DFT results

Task: estimate the HSE06+D3 result for C14H4S12 (P-1).
Answer: longest distance from C to its first shell of neighbours 1.348 Å

Q: What does r²SCAN+rVV10 give for NaHgAuS2 (Pccm)?
A: The quadrupole coupling size (S) is 5.55 MHz and the highest NQR line (S) is 3.04 MHz.

Task: estimate the r2SCAN meta-GGA result for Ca2SiTe4 (I-42m).
Answer: lattice constant a 7.626 Å, lattice constant c 10.15 Å, density 3.481 g/cm³, mean distance to the nearest neighbour 2.678 Å and mean distance from Ca to its 4 nearest neighbours 3.073 Å

Q: What does r²SCAN+U+rVV10 give for MnIBr (P21/c)?
A: The sizes of spin moments (with spin-orbit coupling, Mn) is 4.56 μB.

Task: estimate the r2SCAN meta-GGA result for a Ca3MgTi8F40(011) slab (Cm).
Answer: surface energy 0.22 J/m2

Task: estimate the r2SCAN meta-GGA result for Ba4B11O20F (Cmc2_1).
Answer: mean Bader charge (Ba) 1.70 e, mean Bader charge (B) 2.43 e, mean Bader charge (O) -1.63 e and mean Bader charge (F) -0.85 e

Q: What does HSE12s give for Ti2CuPb (P4/mmm)?
A: The lowest optical phonon at the zone centre (negative if imaginary) is 80.75 cm⁻¹.

Q: What does r2SCAN meta-GGA give for AcGeSbO6 (P-31c)?
A: The mean Bader charge (Ac) is 2.43 e, the mean Bader charge (Ge) is 2.53 e, the mean Bader charge (Sb) is 3.05 e and the mean Bader charge (O) is -1.34 e.